| Formula | Symmetry | System | Method | Remark | Surface energy σ [J/m2] |
|---|---|---|---|---|---|
| hexagonal Pt2Si | - | (10-10) slab, 22.5-Å-thick slab | r2SCAN | doubtful: the cells may differ in a second way, such as a distortion that only some of them made, so their differences needn't come from the stated change | 1.52 |
| Ba2ThP2 | P-3m1 | (0001) surface | r2SCAN+rVV10 | - | 0.35 |